Simulation summary

At the vdW-DF-cx level, SnP₂S₆ [R3] shows a cell volume (hexagonal axes, Z = 3) of 599.7 Å³.
According to DFT-r2SCAN, Nb₆PtSn [Pm3̄] has a unit cell volume of 143.4 Å³, a number of atoms in the cell of 8 and a volume per atom of 17.93 Å³.
According to HISS, MgHf2In [P4/mmm] has a unit cell volume of 85.52 Å³ and a number of formula units Z of 1.
According to DFT-PBE, NaBiS2 [C2/c] has a cell volume V of 393.8 Å³ and a number of formula units Z of 4.
According to DFT-r2SCAN, ordered Hg₀.₅Zn₀.₅Te [Pna2₁] has a unit cell volume (16 atoms) of 508.6 Å³.
According to r2SCAN+rVV10, Nd₂Er₃Te₆ [C2/m] has a unit cell volume of 698.1 Å³, a number of formula units Z of 2 and a volume per atom of 31.73 Å³.
At the PET-MAD-S 1.6 (machine-learned potential) level, TaMoC2 [C2/m] shows a unit-cell volume (24 atoms) of 258.7 Å³ and a volume per atom of 10.78 Å³.
According to DFT-r2SCAN, GdPdAl₃ [I4mm] has a volume of the unit cell of 192.0 Å³ and a number of atoms in the cell of 10.
At the HISS level, MnRu₂Bi [Fm3̄m] shows a unit cell volume (Z = 4) of 251.2 Å³.
At the PET-MAD-S 1.6 (machine-learned potential) level, SrAl₂S₄ (strontium thioaluminate) [I422] shows a unit cell volume of 330.5 Å³, a number of atoms in the cell of 14 and a volume per atom of 23.61 Å³.
According to DFT-r2SCAN, Ba₂Ag₂Au₁₅ [R3̄m] has a cell volume (hexagonal axes) of 1165 Å³, a number of atoms in the cell of 57 and a volume per atom of 20.43 Å³.
According to r2SCAN+rVV10, V3Cr2Ru [P4/mmm] has a unit cell volume of 74.63 Å³ and a number of atoms in the cell of 6.
According to DFT-PBE, MgZnS2 [P-4m2] has a cell volume V (4 atoms) of 86.46 Å³.
At the DFT-r2SCAN level, Ca₃Pd₂ [Immm] shows a unit-cell volume (Z = 2) of 256.9 Å³ and a volume per atom of 25.69 Å³.
At the DFT-PBEsol level, Li₂PtAl₂ [R3̄m] shows a cell volume (hexagonal axes) of 212.2 Å³ and a number of atoms in the cell of 15.
According to DFT-r2SCAN, CsRbVF₂Br₄ [I4̄m2] has a unit cell volume of 568.2 Å³, a number of formula units Z of 2 and a volume per atom of 31.56 Å³.
At the DFT-PBEsol level, Rb₂PdI₆ (rubidium hexaiodopalladate(IV)) [I4/m] (remark: doubtful: it relaxed to a cell whose proportions differ from the given one's by over 8%) shows a unit-cell volume of 670.4 Å³, a number of atoms in the cell of 18 and a volume per atom of 37.24 Å³.
At the DFT-HSE06 level, Ca2Cu3Ga [R-3m] shows a unit cell volume (hexagonal axes) of 336.8 Å³ and a number of formula units Z of 3.
According to DFT-PBE, RbCr2O4 [P21/m] has a cell volume V of 200.3 Å³ and a number of atoms in the cell of 14.
According to r2SCAN+U, SrPrCoO4 [I4mm] has a unit cell volume of 175.4 Å³ and a number of formula units Z of 2.
According to DFT-r2SCAN, HfPdCo [I4mm] has a cell volume of 94.42 Å³ and a number of atoms in the cell of 6.
At the r2SCAN+rVV10 level, K2Cu(C2O4)2·4H2O [P21/c] shows a cell volume V (Z = 2) of 562.7 Å³.
According to SOGGA, Ag₂CdSnTeS₂Se [Cm] has a unit cell volume (16 atoms) of 420.4 Å³ and a volume per atom of 26.28 Å³.
According to DFT-PBE, LaCu₂ [P6/mmm] has a unit-cell volume (3 atoms) of 62.33 Å³.
At the DFT-r2SCAN level, SrTmInO₄ [Pmc2₁] shows a unit-cell volume (Z = 4) of 382.5 Å³.
According to MS1, Pd₂Si (dipalladium silicide) [R3̄m] has a unit cell volume (hexagonal axes) of 262.1 Å³ and a number of formula units Z of 6.
At the DFT-HSE06 level, YScTa₂Ir₄Sb₃P [Pm] shows a unit cell volume (Z = 1) of 240.2 Å³ and a volume per atom of 20.01 Å³.
At the vdW-DF-cx level, hexagonal cadmium monosulfide shows a volume of the unit cell of 101.0 Å³ and a number of atoms in the cell of 4.
According to DFT-r2SCAN, La2MnAs2Te [Pmmn] has a unit cell volume of 346.7 Å³, a number of atoms in the cell of 12 and a volume per atom of 28.89 Å³.
According to r2SCAN+rVV10, Cs₃NdPm₂S₆ [C2/m] has a unit cell volume (24 atoms) of 733.0 Å³.
According to r2SCAN+rVV10, Tl2Cr3Te6 [C2/m] has a conventional cell volume (Z = 2) of 646.4 Å³.
At the DFT-r2SCAN level, TaAs [I41md] shows a volume of the unit cell (8 atoms) of 138.9 Å³.